Simulation summary

At the r2SCAN meta-GGA level, Cd3ZnTe4 (P-4m2) shows a lowest optical phonon at the zone centre (negative if imaginary) of 32.56 cm⁻¹, a mean lattice thermal conductivity at 300 K of 4.559 W/(m K), a lattice thermal conductivity across the c axis at 300 K of 4.833 W/(m K), a lattice thermal conductivity along the c axis at 300 K of 4.010 W/(m K) and a mean lattice thermal conductivity at 300 K with a single isotope of each element of 4.637 W/(m K).
According to HSE06 hybrid DFT, A15 V3Sn (Pm-3n) has a lowest optical phonon at the zone centre (negative if imaginary) of 92.09 cm⁻¹.
According to DFT (PBEsol), zinc-blende CdS ((110) biaxial strain, ε = +1%) has a lowest optical phonon at the zone centre (negative if imaginary) of 229.3 cm⁻¹.
At the r2SCAN meta-GGA level, SrCuO2 (Cmcm) ([010], [001] shear strain component = +3.6%) shows a lowest optical phonon at the zone centre (negative if imaginary) of 83.64 cm⁻¹.
According to r2SCAN+D3(BJ), alpha-V2O5 (Pmmn) ((100) biaxial strain, ε = +3%) has a lowest optical phonon at the zone centre (negative if imaginary) of 70.99 cm⁻¹, a mean electronic relative permittivity of 4.960 and a long-wavelength refractive index (mean over directions) of 2.227. In experiments on unstrained V2O5 (Pmmn), the electronic permittivity is 4 and the refractive index is 2.42.
According to SevenNet-0 (machine-learned potential), Rb2ZnF2I2 (I4/mmm) has a lowest optical phonon at the zone centre (negative if imaginary) of -187.8 cm⁻¹.
According to DFT (PBEsol), 6H-SiC (P63mc) (+1% biaxial strain in the (11-20) plane) has a lowest optical phonon at the zone centre (negative if imaginary) of 138.2 cm⁻¹, a mean electronic relative permittivity of 7.231 and a long-wavelength refractive index (mean over directions) of 2.689. When unstrained SiC (6H, P63mc) is measured, the electronic permittivity is 6.7 (300 K) and the refractive index is 2.6 (visible range).
According to PET-OMat-S (machine-learned potential), MgRh5 (R32) (ε_biax = +2.4% in the (0001) plane, all other strains zero) has a lowest optical phonon at the zone centre (negative if imaginary) of 67.89 cm⁻¹.
At the DFT (PBEsol) level, MoSiC2 (P63mc) shows a lowest optical phonon at the zone centre (negative if imaginary) of 76.28 cm⁻¹.
According to DFT (PBEsol), Y2ZrN3 (P-3m1) has a lowest optical phonon at the zone centre (negative if imaginary) of 134.2 cm⁻¹.
At the r2SCAN meta-GGA level, Ba2MgAs2 (Cmc21) shows a lowest optical phonon at the zone centre (negative if imaginary) of 58.42 cm⁻¹, a mean lattice thermal conductivity at 300 K of 1.884 W/(m K) and a mean lattice thermal conductivity at 300 K with a single isotope of each element of 1.893 W/(m K).
At the DFT (PBEsol) level, Lu3HfPd4 (Cm) (uniaxial [001] strain of -0.8%) shows a lowest optical phonon at the zone centre (negative if imaginary) of 24.85 cm⁻¹.
At the DFT (PBEsol) level, Cd3Hg2STe4 (R3m) shows a lowest optical phonon at the zone centre (negative if imaginary) of 16.51 cm⁻¹.
At the r2SCAN meta-GGA level, WPt3In2 (P4/mmm) (lattice fixed to that of WNi3In2) shows a lowest optical phonon at the zone centre (negative if imaginary) of 82.42 cm⁻¹.
At the DFT (PBEsol) level, RhPdCuAl (F-43m) ((111) biaxial strain, ε = +1%) shows a lowest optical phonon at the zone centre (negative if imaginary) of 169.6 cm⁻¹.
According to DFT (PBEsol), Cu2Ag3 (Immm) has a lowest optical phonon at the zone centre (negative if imaginary) of 71.83 cm⁻¹.